When monoclinic digallium pentatelluride [C2/m, no. 12] is calculated with HSE06, on the structure from r²SCAN+rVV10, of the electrons alone, at long wavelengths, the HSE06 birefringence is 1.194 and the HSE06 refractive index is 3.420.